compound	space group	functional	result
Nb3Sn2	R-3m, No. 166	r2SCAN	cell volume (hexagonal axes, Z = 6) 641.1 Å³
RaMgPH	P3m1	PBEsol	cell volume (Z = 1) 87.43 Å³; volume per atom 21.86 Å³
V4CuGaC2	P-6m2	r2SCAN	cell volume (Z = 1) 92.24 Å³; volume per atom 11.53 Å³
CdCl2-type cobalt(II) chloride	-	rev-vdW-DF2	cell volume (hexagonal axes, Z = 3) 179.4 Å³
RaGeTeO6	P-6c2, No. 188	r2SCAN	cell volume 273.8 Å³; number of formula units Z 2; volume per atom 15.21 Å³
Cu2ZnGeS2Se2	Fmm2, No. 42	PBEsol	cell volume 632.7 Å³; number of formula units Z 4
TiGaGe	Cmcm, No. 63	r2SCAN	cell volume 189.8 Å³; number of formula units Z 4; volume per atom 15.82 Å³
MgLuNO	Pmma, No. 51	PBEsol	cell volume 107.7 Å³; number of atoms in the cell 8; volume per atom 13.46 Å³
In6Ga2TeSe7	Cm, No. 8	HSE06+D3	cell volume 951.7 Å³; number of formula units Z 2; volume per atom 29.74 Å³
Ru3NiCuAl3	Amm2, No. 38	MACE-MPA-0 (machine-learned potential)	cell volume 210.2 Å³; number of formula units Z 2
ordered Mg0.8Zn0.2Te	R-3m, No. 166	WC	cell volume (hexagonal axes) 760.5 Å³; number of atoms in the cell 30
Co5ZnGa4	P4/mmm, No. 123	r2SCAN	cell volume 117.0 Å³; number of atoms in the cell 10
CdGeTeO6	P312, No. 149	r2SCAN+rVV10	cell volume 106.4 Å³; number of formula units Z 1; volume per atom 11.82 Å³
Zr2SnSb3	P-4m2, No. 115	r2SCAN	cell volume (6 atoms) 145.5 Å³; volume per atom 24.25 Å³
YMgSi2	Pnma, No. 62	r2SCAN	cell volume 316.5 Å³; number of atoms in the cell 16
alpha-germanium	-	WC	cell volume 184.0 Å³; number of atoms in the cell 8
ordered Sr0.5Ba0.5TiN2	P4mm, No. 99	r2SCAN	cell volume 122.4 Å³; number of atoms in the cell 8
Cs2ClF	R-3m, No. 166	r2SCAN+rVV10	cell volume (hexagonal axes, 12 atoms) 394.0 Å³
antifluorite lithium telluride	-	PBE	cell volume 276.4 Å³; number of atoms in the cell 12
Y3CI4	C2/m, No. 12	r2SCAN+rVV10	cell volume (48 atoms) 1461 Å³; volume per atom 30.44 Å³
CSiO4	F-43m, No. 216	r2SCAN	cell volume (Z = 4) 318.2 Å³; volume per atom 13.26 Å³
kappa-Co3AlC	Pm-3m	r2SCAN	cell volume 51.40 Å³; number of atoms in the cell 5; volume per atom 10.28 Å³
CdSnN2	I-42d	r2SCAN	cell volume (16 atoms) 251.1 Å³
Hf4NiB	Pc	r2SCAN	cell volume 824.6 Å³; number of atoms in the cell 48